Calculated properties

r²SCAN+rVV10 gives CuRbSe₃Y (P2₁/m) an unscreened Drude plasma energy of 1.68 eV, a lowest principal unscreened plasma frequency of 0.71 eV, a lowest plasmon excitation energy of 1.26 eV, a width of the transparent window on the high-energy side of the plasmon of 0.00 eV, a solar energy absorption of an opaque layer of 80 % and a light transmittance τ_v of a 10 nm layer of 85 %.

r²SCAN gives As₂Pt₅ (C2/c) an unscreened Drude plasma energy of 3.36 eV, a lowest principal unscreened plasma frequency of 2.95 eV, a lowest plasmon excitation energy of 18.40 eV, a solar energy absorption of an opaque layer of 41 %, a light transmittance τ_v of a 10 nm layer of 20 % and a hyperbolic bandwidth of 0.00 eV.